Task: estimate the r2SCAN result for MgNiCuSn (F-43m).
Answer: rigidity modulus 44.7 GPa, Young modulus 118 GPa, Poisson's ratio 0.32, density 7.37 g/cc, K 112 GPa and elastic anisotropy index Aᵁ 2.8

Task: estimate the r2SCAN result for TiNiIrAl (F-43m).
Answer: rigidity modulus 88.3 GPa, Young modulus 233 GPa, Poisson's ratio 0.32, density 10 g/cc, K 211 GPa and elastic anisotropy index Aᵁ 1.3

Task: estimate the r2SCAN+rVV10 result for MgYCa2Te4 (P2/m).
Answer: rigidity modulus 28.2 GPa, Young modulus 70.9 GPa, Poisson's ratio 0.26, density 4.93 g/cc, K 48.6 GPa and elastic anisotropy index Aᵁ 1.0

Task: estimate the r2SCAN+U result for Tl2Ni(SeO4)2·6H2O (P2_1/c).
Answer: rigidity modulus 9.1 GPa, Young modulus 24.7 GPa, Poisson's ratio 0.35, density 4.07 g/cc, K 27.3 GPa and elastic anisotropy index Aᵁ 1.1

Task: estimate the r2SCAN result for Al3ZnSc3Ge2 (P-62m).
Answer: rigidity modulus 61.6 GPa, Young modulus 152 GPa, Poisson's ratio 0.24, density 4.48 g/cc, K 96.3 GPa and elastic anisotropy index Aᵁ 0.07

Task: estimate the r2SCAN result for Dy3NS3 (Pnma).
Answer: rigidity modulus 38.3 GPa, Young modulus 98.1 GPa, Poisson's ratio 0.28, density 6.79 g/cc, K 73.6 GPa and elastic anisotropy index Aᵁ 0.53

Task: estimate the r2SCAN result for TiNbB2 (Amm2).
Answer: rigidity modulus 198.2 GPa and Young modulus 468 GPa

Q: What does r2SCAN give for V2SnC MAX phase (P63/mmc)?
A: The rigidity modulus is 80 GPa and the Young modulus is 201 GPa.

Task: estimate the r2SCAN result for CaAg (Pnma).
Answer: rigidity modulus 16.4 GPa, Young modulus 43.1 GPa, Poisson's ratio 0.32, density 4.59 g/cc, K 38.3 GPa and elastic anisotropy index Aᵁ 0.53

Task: estimate the r2SCAN result for Sr3Mg7Zn2 (R-3m).
Answer: rigidity modulus 19.1 GPa, Young modulus 47.7 GPa, Poisson's ratio 0.25, density 2.82 g/cc, K 31.3 GPa and elastic anisotropy index Aᵁ 0.17

Task: estimate the r2SCAN+U result for Cu2Fe3VP6O24 (P1).
Answer: rigidity modulus 47.0 GPa, Young modulus 125 GPa, Poisson's ratio 0.33, density 3.54 g/cc, K 123 GPa and elastic anisotropy index Aᵁ 0.83

Task: estimate the r2SCAN result for CaY2IrO6 (P21/c).
Answer: rigidity modulus 44.4 GPa, Young modulus 121 GPa, Poisson's ratio 0.36, density 6.66 g/cc, K 143 GPa and elastic anisotropy index Aᵁ 0.86

Q: What does r2SCAN give for Al2Zn3 (R-3m)?
A: The rigidity modulus is 35.7 GPa, the Young modulus is 94.3 GPa, the Poisson's ratio is 0.32, the density is 5.50 g/cc, the K is 84.4 GPa and the elastic anisotropy index Aᵁ is 2.6.

Task: estimate the r2SCAN result for AlNb4B (P4/mcc).
Answer: rigidity modulus 108 GPa, Young modulus 273 GPa, Poisson's ratio 0.26, density 7.29 g/cc, K 189 GPa and elastic anisotropy index Aᵁ 0.38

Task: estimate the r2SCAN+rVV10 result for VZrSe4 (C2/m).
Answer: rigidity modulus 20.4 GPa, Young modulus 51.2 GPa, Poisson's ratio 0.26, density 5.49 g/cc, K 30.1 GPa and elastic anisotropy index Aᵁ 2.1

Q: What does r2SCAN give for AlNi3Zr2 (P6_3/mmc)?
A: The rigidity modulus is 74.3 GPa, the Young modulus is 193 GPa, the Poisson's ratio is 0.30, the density is 7.36 g/cc, the K is 159 GPa and the elastic anisotropy index Aᵁ is 0.70.

Task: estimate the r2SCAN result for La3CuAg3 (Imm2).
Answer: rigidity modulus 12.5 GPa, Young modulus 34.9 GPa, Poisson's ratio 0.39, density 7.27 g/cc, K 50.7 GPa and elastic anisotropy index Aᵁ 0.75

Q: What does r2SCAN give for Ba3ZnO4 (R-3c)?
A: The rigidity modulus is 34 GPa and the Young modulus is 89 GPa.

Task: estimate the r2SCAN result for Sc4Ir3 (R-3m).
Answer: rigidity modulus 52.3 GPa and Young modulus 139 GPa

Task: estimate the r2SCAN result for Al3NbO6 (R-3).
Answer: rigidity modulus 143 GPa and Young modulus 360 GPa

Q: What does r2SCAN+rVV10 give for CaLi2Si4S4 (P-3m1)?
A: The rigidity modulus is 34 GPa and the Young modulus is 85 GPa.

Q: What does r2SCAN+rVV10 give for AgC5O3NH4S (C2)?
A: The rigidity modulus is 8.2 GPa, the Young modulus is 22.5 GPa, the Poisson's ratio is 0.38, the density is 2.82 g/cc, the K is 23.8 GPa and the elastic anisotropy index Aᵁ is 7.1.

Task: estimate the r2SCAN result for Cu2Rh4Sr3 (C2/m).
Answer: rigidity modulus 29.9 GPa, Young modulus 79.6 GPa, Poisson's ratio 0.33, density 6.85 g/cc, K 76.8 GPa and elastic anisotropy index Aᵁ 2.2

Task: estimate the r2SCAN+rVV10 result for Ti2V2O9 (C2/m).
Answer: rigidity modulus 39 GPa and Young modulus 99 GPa